Formula  Symmetry  Method  Result  observed
Ca3Fe2Si3O12  Ia-3d  r2SCAN+D4  stiffness matrix element C33 287 GPa; stiffness matrix element C44 82.7 GPa; stiffness matrix element C66 82.7 GPa  C44 = 85 GPa (andradite, garnet, single crystal, 298 K, 96 mol% andradite)
rhombohedral V4WC4O  R-3m, no. 166  r2SCAN meta-GGA  stiffness matrix element C33 484.6 GPa; stiffness matrix element C44 117.0 GPa; Poisson's ratio (Voigt–Reuss–Hill average) 0.297; polycrystalline P-wave velocity 7.812 km s⁻¹; polycrystalline shear wave velocity 4.196 km s⁻¹; Debye temperature ΘD from the average sound velocity 662.4 K  -
hexagonal Fe2P  P-62m, no. 189  BLYP  stiffness matrix element C33 264 GPa; stiffness matrix element C44 77.0 GPa; stiffness matrix element C66 78.8 GPa  -
rhombohedral Au3NbS3Te  R3m, no. 160  HISS  stiffness matrix element C33 45.45 GPa; stiffness matrix element C44 23.03 GPa; highest zone-center phonon frequency of the computed cell 406.6 cm^-1; Poisson's ratio (Voigt–Reuss–Hill average) 0.260; polycrystalline P-wave velocity 2.933 km s⁻¹; polycrystalline shear wave velocity 1.671 km s⁻¹  -